| Crystal | Space group | Functional | Result |
|---|---|---|---|
| Y2IrB6 | Pbam | DFT (r2SCAN) | density of states at the Fermi energy including spin-orbit interaction 0.26 per eV per atom; E_coh (SOC) 6.43 eV/atom |
| AsGe3Ir4La2 | P-4m2 | DFT (r2SCAN) | density of states at the Fermi energy including spin-orbit interaction 0.37 per eV per atom |
| ordered Ta0.375Nb0.625 | P4/mmm | DFT (r2SCAN) | density of states at the Fermi energy including spin-orbit interaction 1.41 per eV per atom; E_coh (SOC) 6.79 eV/atom |
| Ca6SbSi2 | Immm | DFT (r2SCAN) | density of states at the Fermi energy including spin-orbit interaction 0.34 per eV per atom |